Calculated properties

formula  symmetry  functional  result
In3AlO6  Cm  MACE-MPA-0 (machine-learned potential)  volume of the unit cell 266.8 Å³; number of formula units Z 2
ReMo3Se8  P-6m2  HSE06+D3(BJ)  cell volume 224.0 Å³; number of formula units Z 1
LiZrAu4  F-43m  MS0  cell volume (Z = 4) 434.0 Å³; volume per atom 18.08 Å³
wurtzite ZnS  -  WC  unit cell volume 76.87 Å³; number of formula units Z 2
NaBaLaBr6  P3  DFT (r2SCAN)  unit cell volume 277.2 Å³; number of formula units Z 1
η8-Cu5Sn4  -  DFT (r2SCAN)  cell volume 628.6 Å³; number of formula units Z 4
Rb2InBiBrCl5  P1  hybrid DFT (HSE06)  volume of the conventional unit cell (Z = 1) 371.4 Å³
Zr3Pd4As4  I-42m  rev-vdW-DF2  volume of the unit cell 452.8 Å³; number of formula units Z 2